Calculated properties

Mg$_{14}$MnVO$_{16}$ (P4/mmm, tetragonal) by r2SCAN+U => C11 311 GPa, C12 95.6 GPa, C13 95.4 GPa, C33 312 GPa, C44 142 GPa, C66 141 GPa
Zr$_{6}$P$_{2}$N (C2/m, monoclinic) by DFT-r2SCAN => C11 203 GPa, C12 107 GPa, C13 102 GPa, C22 256 GPa, C23 105 GPa, C33 247 GPa
ScNb$_{3}$(PO$_{4}$)$_{6}$ (R3, rhombohedral) by DFT-r2SCAN => C15 0.4 GPa
Ag$_{2}$MgF$_{4}$ (Cmmm, orthorhombic) by DFT-r2SCAN (remark: elastically unstable) => C11 88.0 GPa, C12 71.7 GPa, C13 34.2 GPa, C22 198 GPa, C23 68.7 GPa, C33 110 GPa
V$_{5}$AlC$_{2}$ (Immm, orthorhombic) by DFT-r2SCAN => C44 80.2 GPa, C55 139 GPa, C66 70.7 GPa
Mg$_{14}$CuGa (P$\bar{6}$m2, hexagonal) by DFT-r2SCAN => C11 79.1 GPa, C12 29.3 GPa, C13 23.4 GPa, C33 83.8 GPa, C44 22.3 GPa
V$_{2}$GaAl$_{2}$ (C2/c, monoclinic) by DFT-r2SCAN => C46 -0.1 GPa
C24H16Cl4Cu2FeN8 (P-1) by r2SCAN+rVV10 => C45 -0.7 GPa, C46 3.9 GPa, C56 -0.1 GPa
C$_{9}$H$_{7}$FeO$_{4}$ (P$\bar{1}$, triclinic) by r2SCAN+rVV10 => C24 -4.8 GPa, C25 -1.1 GPa, C26 -2.1 GPa, C34 3.7 GPa, C35 -1.4 GPa, C36 2.1 GPa
CoPtTe$_{4}$ (P2/m, monoclinic) by r2SCAN+rVV10 => C11 54.8 GPa, C12 28.2 GPa, C13 29.5 GPa, C22 145 GPa, C23 56.9 GPa, C33 151 GPa
TaNiB$_{2}$ (Pnma, orthorhombic) by DFT-r2SCAN => C44 238 GPa, C55 168 GPa, C66 217 GPa
barytocalcite barium calcium carbonate by DFT-r2SCAN => C11 131 GPa, C12 31.9 GPa, C13 35.8 GPa, C22 147 GPa, C23 55.9 GPa, C33 74.1 GPa
C$_{12}$H$_{14}$CoLiN$_{10}$O$_{2}$ (C2/c, monoclinic) by r2SCAN+rVV10 => C11 41.0 GPa, C12 12.0 GPa, C13 25.9 GPa, C22 16.1 GPa, C23 16.5 GPa, C33 37.6 GPa
Pr4V5Si4O22 (P-1) by r2SCAN+U => C44 88.7 GPa, C55 56.1 GPa, C66 103 GPa, C14 2.0 GPa, C15 3.0 GPa, C16 3.9 GPa
Ca$_{3}$Au$_{4}$Al$_{2}$ (C2/m, monoclinic) by DFT-r2SCAN => C11 79.2 GPa, C12 67.6 GPa, C13 48.5 GPa, C22 119 GPa, C23 52.3 GPa, C33 99.1 GPa
HfZr$_{2}$C$_{3}$ (C2/m, monoclinic) by DFT-r2SCAN => C11 470 GPa, C12 115 GPa, C13 120 GPa, C22 471 GPa, C23 121 GPa, C33 466 GPa